When Na2ErScTe4 (space group P2/m) is calculated with r2SCAN+rVV10, the conventional cell volume is 235.9 Å³, the number of formula units Z is 1 and the volume per atom is 29.49 Å³.
We ran PET-OMat-S (machine-learned potential) on MgPb4S2Se3 (space group R3m) and found that its cell volume (hexagonal axes) is 1038 Å³ and its number of atoms in the cell is 30.
When Ba2CaTeO6 (space group Fm-3m) is calculated with GGA-PBEsol, the cell volume is 592.0 Å³ and the number of atoms in the cell is 40.
We ran r2SCANh on LuVO3 perovskite and found that its volume of the conventional unit cell (20 atoms) is 217.4 Å³ and its volume per atom is 10.87 Å³.
When Ag3BeAlSi4O12 (space group Cc) is calculated with HSE, the unit cell volume (84 atoms) is 1450 Å³.
When NiAl (space group P213) is calculated with GGA-PBEsol, the cell volume V is 95.88 Å³ and the number of atoms in the cell is 8.
When SrLaO2(O2) (space group Cm) is calculated with r²SCAN, the volume of the unit cell (12 atoms) is 199.0 Å³ and the volume per atom is 16.58 Å³.
We ran PET-OMat-S (machine-learned potential) on PtPdSn2 (space group P-3m1) and found that its unit-cell volume (Z = 1) is 83.17 Å³.
We ran r²SCAN on LaTiOsO6 (space group F-43m) and found that its cell volume (36 atoms) is 458.3 Å³ and its volume per atom is 12.73 Å³.
When In3GaN4 (space group I-42m) is calculated with HSE06+D3, the conventional cell volume is 223.8 Å³, the number of formula units Z is 2 and the volume per atom is 13.99 Å³.
We ran r²SCAN on Cu2CdSiSeS3 (space group Cm) and found that its cell volume is 317.8 Å³ and its number of formula units Z is 2.
We ran GGA-PBEsol on KFeO3 (space group Pm-3m) and found that its cell volume (5 atoms) is 53.37 Å³ and its volume per atom is 10.67 Å³.
When NaMg2AlS4 (space group I-42m) is calculated with r²SCAN, the cell volume is 363.0 Å³, the number of formula units Z is 2 and the volume per atom is 22.69 Å³.
When ZrPdSn (space group F-43m) is calculated with MS2, the unit cell volume (Z = 4) is 252.9 Å³ and the volume per atom is 21.08 Å³.
When RaSn2Cl6 (space group C2/m) is calculated with r2SCAN+rVV10, the unit-cell volume (18 atoms) is 543.6 Å³ and the volume per atom is 30.20 Å³.
When ordered Hf0.5Zr0.5C (space group P4/mmm) is calculated with GGA-PBEsol, the cell volume is 49.89 Å³ and the number of atoms in the cell is 4.
When Ba6Pd5 (space group R-3) is calculated with r²SCAN, the volume of the unit cell (hexagonal axes) is 1022 Å³ and the number of atoms in the cell is 33.
We ran GGA-PBE on Pt2Al3 (space group P-3m1) and found that its conventional cell volume (5 atoms) is 81.76 Å³.
We ran HSE on Ac2YTl3Te6 (space group C2/m) and found that its unit cell volume is 930.7 Å³, its number of atoms in the cell is 24 and its volume per atom is 38.78 Å³.
When elemental bismuth (space group Pnma) is calculated with GGA-PBEsol, the unit cell volume is 132.7 Å³ and the number of atoms in the cell is 4.
When ZrSnS2Te2 (space group P3m1) is calculated with HSE06+D3(BJ), the volume of the unit cell (Z = 1) is 151.5 Å³ and the volume per atom is 25.25 Å³.
We ran r²SCAN on CoAlO3 (space group R3c) and found that its volume of the unit cell (hexagonal axes) is 254.4 Å³, its number of atoms in the cell is 30 and its volume per atom is 8.480 Å³.
We ran SevenNet-0 (machine-learned potential) on InSbO2 (space group R-3m) and found that its volume of the conventional unit cell (hexagonal axes) is 198.9 Å³, its number of formula units Z is 3 and its volume per atom is 16.57 Å³.
We ran rVV10 on lead metastannate (space group P4mm) (remark: doubtful) and found that its unit-cell volume (5 atoms) is 72.20 Å³.
When SrMg6Ga2 (space group P4/mmm) is calculated with PET-OMat-S (machine-learned potential), the cell volume V (Z = 1) is 214.4 Å³.
We ran r2SCAN+U on MgCoTeO6 (space group P-31c) and found that its conventional cell volume (18 atoms) is 189.7 Å³.
When K2PdSe10 (space group Pbam) is calculated with r2SCAN+D4, the conventional cell volume is 1531 Å³ and the number of formula units Z is 4.
We ran MACE-MPA-0 (machine-learned potential) on tetragonal SrSnO3 (space group I4/mcm) and found that its unit cell volume (Z = 4) is 274.3 Å³.
We ran GGA-PBEsol on Pb2MgS3 (space group Amm2) and found that its unit-cell volume (Z = 4) is 563.4 Å³.
We ran r²SCAN on Tm2CdIn5 (space group P4/mmm) and found that its unit cell volume is 188.0 Å³ and its number of formula units Z is 1.
We ran r²SCAN on Cu5Ge (space group R32) and found that its conventional cell volume (hexagonal axes) is 215.5 Å³, its number of formula units Z is 3 and its volume per atom is 11.97 Å³.
When orthorhombic GeS2 (space group Fdd2) is calculated with vdW-DF3-opt2, the unit cell volume (72 atoms) is 1817 Å³.